First-principles data

* RbPdF6 [#166]: SCAN electronic DOS in a window of about ±0.2 eV centered on the Fermi energy 1.240 states/eV per atom
* (0 1 0)-oriented Sr8RhAu2 surface [#12], thickness t = 9.6 Å: r²SCAN electronic DOS in a window of about ±0.2 eV centered on the Fermi energy 0.577 states/eV per atom
* CuIn6Sb2 [#189]: GGA-PBEsol (remark: doubtful) electronic DOS in a window of about ±0.2 eV centered on the Fermi energy 0.439 states/eV per atom
* WV2C3 [#38]: GGA-PBEsol electronic DOS in a window of about ±0.2 eV centered on the Fermi energy 0.785 states/eV per atom, spin polarisation near the Fermi level -1.65 %, Voigt–Reuss–Hill shear modulus 183.3 GPa, E_VRH 463.6 GPa, highest spin magnetic moment among all atomic sites 0.161 μB, Drude ħω_p (rms average over x, y and z) 4.016 eV
* SrAu2Ga2 [P4/nmm]: HSE electronic DOS in a window of about ±0.2 eV centered on the Fermi energy 0.376 states/eV per atom
* Ru7Pt [#42], under uniaxial strain of -1% in the [010] direction: r²SCAN electronic DOS in a window of about ±0.2 eV centered on the Fermi energy 0.837 states/eV per atom, strain energy E_s 2.697 meV atom⁻¹, uniaxial tensile stress (negative in compression) -6.017 GPa
* NiPd3InBi [#156], cell parameters taken from NiCu3InBi: DFT-LDA electronic DOS in a window of about ±0.2 eV centered on the Fermi energy 0.421 states/eV per atom
* VSi [#62]: DFT-LDA electronic DOS in a window of about ±0.2 eV centered on the Fermi energy 0.882 states/eV per atom
* Pt2PdNiSi4 [Pm]: DFT-LDA electronic DOS in a window of about ±0.2 eV centered on the Fermi energy 0.278 states/eV per atom
* TiIrHgAl [F-43m]: GGA-PBEsol electronic DOS in a window of about ±0.2 eV centered on the Fermi energy 0.536 states/eV per atom, mean carrier speed at the Fermi energy 2.575 10⁵ m/s, elastic stiffness constant C11 162.8 GPa, elastic stiffness constant C12 179.4 GPa, elastic stiffness constant C44 46.11 GPa
* Cr3FeAl4 [#123]: GGA-PBEsol (remark: not the ground state) electronic DOS in a window of about ±0.2 eV centered on the Fermi energy 0.794 states/eV per atom, spin polarisation near the Fermi level -34.57 %, highest spin magnetic moment among all atomic sites 2.431 μB
* TaV3In2C2 [P3m1]: MS0 electronic DOS in a window of about ±0.2 eV centered on the Fermi energy 0.619 states/eV per atom